First-principles data

compound; space group; method; remark; result
Li2SbAsO6; R3, No. 146; PBEsol; -; "unit cell volume (hexagonal axes) 315.1 Å³; number of formula units Z 3; volume per atom 10.50 Å³"
FeCo9; P-6m2, No. 187; MACE-MPA-0 (machine-learned potential); -; "unit cell volume 110.4 Å³; number of formula units Z 1"
ordered ZnSnSe1.5Te0.5; Cm, No. 8; MACE-MPA-0 (machine-learned potential); -; "unit cell volume (16 atoms) 485.1 Å³; volume per atom 30.32 Å³"
AuAgCuIn3; C2/m, No. 12; MACE-MPA-0 (machine-learned potential); -; "unit cell volume (24 atoms) 493.5 Å³; volume per atom 20.56 Å³"
Hf2S; P-3m1, No. 164; PET-MAD-S 1.6 (machine-learned potential); -; unit cell volume (3 atoms) 57.83 Å³
ordered Cd0.25Zn0.75Se; Amm2, No. 38; PBEsol; -; unit cell volume (16 atoms) 381.5 Å³
Y2NiO5; C2/m; r2SCAN+U; -; "unit cell volume 395.5 Å³; number of atoms in the cell 32; volume per atom 12.36 Å³"
empressite (AgTe); -; PET-OMAD-S+D3(BJ) (machine-learned potential); doubtful: it relaxed to a cell whose proportions differ from the given one's by over 8%; unit cell volume (Z = 16) 737.1 Å³
AsS2; P2_1, No. 4; r2SCAN+D3(BJ); -; "unit cell volume 543.2 Å³; number of formula units Z 8"
Ta2Se5; Cmmm, No. 65; MACE-MPA-0 (machine-learned potential); -; unit cell volume (14 atoms) 394.1 Å³
V2Sn2S7Se; P3m1, No. 156; PBE+D3(BJ); -; "unit cell volume 239.1 Å³; number of formula units Z 1; volume per atom 19.92 Å³"
ordered W0.5Mo0.5S1.5Se0.5; Pmc2_1, No. 26; r2SCAN+D3(BJ); -; "unit cell volume 223.3 Å³; number of atoms in the cell 12"
CoPdNi2Ge4; Pm; LDA; -; "unit cell volume 106.9 Å³; number of atoms in the cell 8"
HfPdAu; I4mm, No. 107; r2SCAN; -; "unit cell volume 105.2 Å³; number of atoms in the cell 6"
LuGaO; C2/c, No. 15; r2SCAN; -; unit cell volume (144 atoms) 2298 Å³
ordered In0.125Ga0.375Al0.5P0.75As0.25; Cm, No. 8; PBE; -; "unit cell volume 709.5 Å³; number of atoms in the cell 32; volume per atom 22.17 Å³"
ZrTaSe4; P2/m; r2SCAN+rVV10; -; "unit cell volume (6 atoms) 141.9 Å³; volume per atom 23.65 Å³"
ordered Mg0.75Zn0.25O; C2/m, No. 12; PET-OMat-S (machine-learned potential); -; "unit cell volume 156.5 Å³; number of atoms in the cell 16"
Al3B5N8; Amm2, No. 38; r2SCAN+rVV10; -; "unit cell volume 347.4 Å³; number of atoms in the cell 32; volume per atom 10.85 Å³"
ordered Ta0.25Nb0.75PtSi; Pm, No. 6; PBEsol; -; "unit cell volume 179.4 Å³; number of atoms in the cell 12; volume per atom 14.95 Å³"
MnAl; Pm-3m, No. 221; PBEsol; -; "unit cell volume 24.75 Å³; number of formula units Z 1"
WPt3; Pm-3m, No. 221; CHGNet 0.3.0 (machine-learned potential); -; "unit cell volume 62.31 Å³; number of atoms in the cell 4"
SnGeSi2O8; Immm; PBE+D3; -; "unit cell volume 231.2 Å³; number of atoms in the cell 24"
Ag3Cu3Bi2; Pmm2, No. 25; PBE; -; "unit cell volume 153.3 Å³; number of formula units Z 1"
KMg4Sb3; R-3m, No. 166; LDA; -; "unit cell volume (hexagonal axes) 693.2 Å³; number of formula units Z 3"
BaRhSbO6; P-31c, No. 163; MACE-MPA-0 (machine-learned potential); -; "unit cell volume 293.3 Å³; number of atoms in the cell 18; volume per atom 16.30 Å³"
CdAlGe3Si3AsS; R3m; r2SCAN; -; unit cell volume (hexagonal axes, Z = 3) 669.6 Å³
VGaO3; Cmcm, No. 63; PBEsol; not the ground state; "unit cell volume 199.7 Å³; number of atoms in the cell 20"
Ba12Ga3O4; Im-3; r2SCAN+rVV10; -; unit cell volume (38 atoms) 1269 Å³
Sc3GaO; Pmmm, No. 47; SevenNet-l3i5 (machine-learned potential); -; unit cell volume (Z = 1) 85.11 Å³
RbSr2TlI6; R3, No. 146; HSE06; -; unit cell volume (hexagonal axes, 30 atoms) 1496 Å³
In7V8WO32; C2/m, No. 12; HSEsol; -; "unit cell volume 1265 Å³; number of atoms in the cell 96"